First-principles data

SrCuAs(0001) covered by TiGe<sub>2</sub>(010) by r2SCAN+rVV10 → shortest distance across 3.13 Å, interface dipole 2.44 eV
rhombohedral Ge3 Pt2 Rh1 in #167 by r2SCAN → colour CIELAB (L*) 79, colour CIELAB (a*) 2, colour CIELAB (b*) 1, colour CIELAB (C*) 2
CaRh2Si2 in I4/mmm, (101) surface, ending in half a plane of Ca over Rh by r2SCAN → tensile surface stress averaged over directions 1.1 N/m
rhombohedral Ni1 Pt1 Sr2 in #160 by r2SCAN+rVV10 → states at the Fermi level per eV per atom of its element (Sr 4d) 0.33, states at the Fermi level per eV per atom of its element (Ni 3d) 0.29, states at the Fermi level per eV per atom of its element (Pt 5d) 0.12
tetragonal Br5 Cs2 Ir1 in #123 by revTPSS (remark: doubtful) → largest spin moment on one atom 0.012 μB
alpha-tin monoxide in #129, Rh as a dilute alloying solute by r2SCAN+rVV10 (remark: it replaces Sn; with a chemical potential of 0.0 eV for the replaced atom) → heat of solution from its element 2.92 eV
tetragonal O4 Pb2 Ti1 in #139, under an applied pressure of 6 GPa by PBEsol → volume 13.3 Å³ per atom
tetragonal Ba2 Hf1 O6 Ti1 in #99, Ti-on-Hf antisite by r2SCAN with HSE06 band edges → unpaired electrons (charge +1) 1, unpaired electrons (charge 0) 0.00, unpaired electrons (charge -1) 1
orthorhombic Ag3 In1 Sn2 in #63 by LDA → calculated band gap 0.00 eV
tetragonal Al7 F1 O16 Sr6 in #122, H interstitial, at the defect's most favorable μ limit by r2SCAN with HSE06 band edges → formation energy with Fermi level at valence band top (charge +1) -2.17 eV, formation energy with Fermi level at valence band top (charge -1) 5.17 eV
Zr<sub>0.75</sub>V<sub>0.25</sub>N in #225, randomly mixed alloy by r2SCAN → mean sizes of spin moments in atomic spheres (V) 1.75 μB
tetragonal Ag1 Al5 La1 in #123 by r2SCAN → electrons per atom (filled shells, La 5d) 2.9, band centre from the Fermi level (filled shells, La 5d) -2.73 eV, electrons per atom (filled shells, La 4f) 0.2, band centre from the Fermi level (filled shells, La 4f) -1.23 eV, electrons per atom (filled shells, Ag 4d) 9.6, band centre from the Fermi level (filled shells, Ag 4d) -6.64 eV
monoclinic Cu1 Mg2 Nb2 O8 in #15 by HSE06 → sizes of the largest moments within atomic spheres (Cu) 0.78 μB
rhombohedral B2 Mn1 O6 Si1 in #148, evaluated at temperature T = 300 K by r2SCAN+U → lattice thermal conductivity 15 W/(m K), isotopically pure lattice thermal conductivity 15 W/(m K), lattice thermal conductivity in 100 nm grains 9.9 W/(m K), lattice thermal diffusivity 5.4 mm²/s, isochoric heat capacity 2.75 MJ/(m³ K), heat capacity weighted anharmonic linewidth percent of frequency 1.0
triclinic B1 Bi1 S4 Sr1 in #2, neutral H interstitial, 28-atom supercell, elemental reference states by MACE-MPA-0 (machine-learned potential) → formation energy 0.67 eV
tetragonal C2 Hf1 Si1 Ta2 in #107 by PET-MAD-S 1.6 (machine-learned potential) → volume 14.3 Å³ per atom